Simulation summary

Fe$_{7}$Si$_{4}$O$_{16}$ in P2$_{1}$/c, (0 0 1) facet, on: cation, u: Fe 5 by r2SCAN+U with 5 eV on Fe => energy of adsorption of CO at a metal or metalloid ion site -0.80 eV, energy of adsorption of H$_{2}$O at a metal or metalloid ion site -1.34 eV, adsorption energy difference (CO minus H$_{2}$O) at a metal or metalloid cation site 0.54 eV
Ti$_{5}$O$_{6}$ in Cm, (0 1 0) facet, on: cation by r2SCAN+U => energy of adsorption of CO at a metal or metalloid ion site -2.44 eV, energy of adsorption of H$_{2}$O at a metal or metalloid ion site -1.28 eV, adsorption energy difference (CO minus H$_{2}$O) at a metal or metalloid cation site -1.16 eV